Simulation summary

Compound; Symmetry; Method; Remark; Result
intermetallic YIr2Al5; Immm; r²SCAN; -; "hull distance 140 meV/atom; cohesion energy 5.35 eV per atom; DOS at the Fermi level 0.43 per eV per atom; γ_band 8.16 mJ/(mol K²); ρ 7.15 g cm⁻³; DFT+SOC formation energy -0.805 eV per atom"
intermetallic YMg2Co; P-1; r²SCAN; -; "hull distance 80 meV/atom; cohesion energy 3.10 eV per atom; DOS at the Fermi level 0.64 per eV per atom; γ_band 6.00 mJ/(mol K²); ρ 3.81 g cm⁻³"
scandium cobalt boride (Sc2Co21B6); Fm-3m; r²SCAN; -; "heat capacity C_v at 50 K 84 J/(mol K); heat capacity C_v at 100 K 302 J/(mol K); heat capacity C_v at 200 K 531 J/(mol K); heat capacity C_v at 298 K 618 J/(mol K); heat capacity C_v at 600 K 693 J/(mol K); heat capacity C_v at 1000 K 713 J/(mol K)"
intermetallic YPdGa6; P4/mmm; r²SCAN; -; "hull distance 18 meV/atom; cohesion energy 3.62 eV per atom; DOS at the Fermi level 0.27 per eV per atom; γ_band 5.04 mJ/(mol K²); ρ 6.96 g cm⁻³"
ThCr2Si2-type SrCo2Si2; I4/mmm; PBEsol+DMFT; -; Sommerfeld coefficient γ 5.485 mJ/(mol K²)
Sc5PSe4; I4/m; r²SCAN; -; "hull distance 13 meV/atom; cohesion energy 5.20 eV per atom; DOS at the Fermi level 0.51 per eV per atom; γ_band 12.1 mJ/(mol K²); ρ 4.71 g cm⁻³"
glassy 71TiO2-29Bi2O3 (mol%); -; r²SCAN+rVV10; a learned potential made the glass; "vibrational entropy at 300 K 2.68 k_B per atom; E_ZPE 63.6 meV/atom"
lanthanum cobalt iridium arsenide (La2CoIr4As3); P-4m2; r²SCAN; -; "hull distance 34 meV/atom; cohesion energy 5.75 eV per atom; DOS at the Fermi level 0.44 per eV per atom; γ_band 10.4 mJ/(mol K²); ρ 12.09 g cm⁻³; DFT+SOC formation energy -0.770 eV per atom"
ScHf3Zr2CuTe2; P3121; r²SCAN+rVV10, harmonic, at constant volume; -; C_V(298 K) from r2SCAN harmonic phonons 214.2 J/(mol K)
TaBO4; I41/amd; r²SCAN, harmonic; -; "ω_upper/ω_lower of the lowest phonon gap (r2SCAN, 1 if none) 1.04; vibrational zero-point energy at the r²SCAN level 101.3 meV/atom; DFT (r2SCAN) vibrational entropy at T = 298 K 70.2 J/(mol K)"
intermetallic RhPd; P-6m2; PBEsol+DMFT; -; Sommerfeld coefficient γ 12.730 mJ/(mol K²)
titanium molybdenum selenide (TiMoSe4); Cmm2; PBEsol+DMFT; -; Sommerfeld coefficient γ 11.358 mJ/(mol K²)
FeO(O2)(SO4); P-1; r²SCAN+rVV10; -; "hull distance 100 meV/atom; cohesion energy 4.16 eV per atom; DOS at the Fermi level 0.28 per eV per atom; γ_band 6.03 mJ/(mol K²); ρ 2.82 g cm⁻³"
strontium samarium aluminum oxide (SrSmAl3O7); Cmm2; first-order quasi-harmonic phonons in HSE06 (with r²SCAN's k-mesh correction); -; "coefficient of linear thermal expansion α_L at 300 K, averaged over directions (HSE06 hybrid functional) 7.0 ×10⁻⁶ K⁻¹; HSE06 mean CLTE, 300 K to 1000 K 8.4 ×10⁻⁶ K⁻¹; mode-averaged Gruneisen parameter ⟨γ⟩ from HSE06 at T = 300 K 1.08; (∂P/∂T)_V at 300 K (HSE06) 2.39 MPa/K; K_R (300 K, HSE06) 112.2 GPa; C_p(300 K) from HSE06 215 J/(mol K)"
cobalt vanadium sulfide (CoV2S4); C2/m; r²SCAN; -; "50 K vibrational entropy 9.1 J/(mol K); 100 K vibrational entropy 41.3 J/(mol K); 200 K vibrational entropy 116.2 J/(mol K); 298 K vibrational entropy 175.0 J/(mol K); 600 K vibrational entropy 289.1 J/(mol K); 1000 K vibrational entropy 376.6 J/(mol K)"
Sc11Co4Al9; Cmmm; r²SCAN; -; "hull distance 0.0 meV/atom; cohesion energy 4.45 eV per atom; DOS at the Fermi level 0.45 per eV per atom; γ_band 25.4 mJ/(mol K²); ρ 3.76 g cm⁻³"